{"compound": "Ti2W2C3", "space_group": "C2/m", "method": "r²SCAN", "L*": 77, "redness (a*)": 0.00, "b*": 3, "C*": 3}
{"compound": "Sc4Ag3Au", "space_group": "P4/mmm", "method": "r²SCAN", "L*": 64, "redness (a*)": 12, "b*": -3, "C*": 13}
{"compound": "Ti4NbB6", "space_group": "Cmmm", "method": "r²SCAN", "L*": 76, "redness (a*)": 1, "b*": 3, "C*": 3}
{"compound": "Heusler Rh2MnSi", "method": "r²SCAN", "L*": 72, "redness (a*)": 2, "b*": 1, "C*": 2}
{"compound": "Pd5InSn", "space_group": "P4/mmm", "method": "r²SCAN", "L*": 85, "redness (a*)": 0.00, "b*": 6, "C*": 6}
{"compound": "erbium nickel germanide ErNiGe3", "space_group": "Cmmm", "method": "r²SCAN", "L*": 79, "redness (a*)": 0.00, "b*": 4, "C*": 4}
{"compound": "niobium selenide NbSe3", "space_group": "Cmcm", "method": "r2SCAN+rVV10", "L*": 66, "redness (a*)": 7, "b*": 0.00, "C*": 7}
{"compound": "iridium indium antimonide Ir4InSb12", "space_group": "Im-3", "method": "r²SCAN", "L*": 78, "redness (a*)": -4, "b*": 0.00, "C*": 4}
{"compound": "Pd-In compound Pd3In7", "space_group": "Im-3m", "method": "r²SCAN", "L*": 86, "redness (a*)": 0.00, "b*": -2, "C*": 2}
{"compound": "La2AgZn2", "space_group": "C2/m", "method": "r²SCAN", "L*": 83, "redness (a*)": -1, "b*": 7, "C*": 7}
{"compound": "Ag2SnAsS4", "space_group": "P1", "method": "r²SCAN", "L*": 67, "redness (a*)": -1, "b*": -1, "C*": 2}
{"compound": "ordered BaMgGe0.5Si0.5", "space_group": "P4mm", "method": "r²SCAN", "L*": 76, "redness (a*)": -2, "b*": 3, "C*": 3}
{"compound": "Ca-Pt-Ag compound Ca4Pt3Ag", "space_group": "R-3m", "method": "r²SCAN", "L*": 84, "redness (a*)": -1, "b*": 6, "C*": 6}
{"compound": "cobalt silicide Co4Si5", "space_group": "P21/m", "method": "r²SCAN", "L*": 73, "redness (a*)": 0.00, "b*": 1, "C*": 1}
{"compound": "calcium palladium platinum germanide Ca2Pd3PtGe4", "space_group": "P-4m2", "method": "r²SCAN", "L*": 85, "redness (a*)": -2, "b*": 17, "C*": 18}
{"compound": "LuNi2B2", "space_group": "C2/c", "method": "r²SCAN", "L*": 77, "redness (a*)": -1, "b*": 6, "C*": 6}
{"compound": "Sr-La-Ir-Ga compound SrLaIr2Ga2", "space_group": "P-3m1", "method": "r²SCAN", "L*": 79, "redness (a*)": -1, "b*": 5, "C*": 5}
{"compound": "barium iridium silver carbide Ba2IrAgC", "space_group": "P4/mmm", "method": "r²SCAN", "L*": 74, "redness (a*)": 2, "b*": 6, "C*": 7}
{"compound": "palladium tin antimonide Pd3Sn2Sb", "space_group": "Cmcm", "method": "r²SCAN", "L*": 85, "redness (a*)": -2, "b*": 8, "C*": 8}
{"compound": "Cu-Au-Al compound Cu2Au3Al2", "space_group": "Immm", "method": "r²SCAN", "L*": 83, "redness (a*)": 0.00, "b*": 1, "C*": 1}
{"compound": "vanadium iron boride VFeB3", "space_group": "Cmcm", "method": "r²SCAN", "L*": 77, "redness (a*)": 2, "b*": 2, "C*": 3}
{"compound": "Ti-Ta-Rh compound Ti2TaRh", "space_group": "P4/mmm", "method": "r²SCAN", "L*": 79, "redness (a*)": 1, "b*": 7, "C*": 7}
{"compound": "yttrium cobalt silicide Y3Co3Si7", "space_group": "Amm2", "method": "r²SCAN", "L*": 77, "redness (a*)": 0.00, "b*": 4, "C*": 4}
{"compound": "FeB-type YbCu", "method": "r²SCAN", "L*": 85, "redness (a*)": 0.00, "b*": 5, "C*": 5}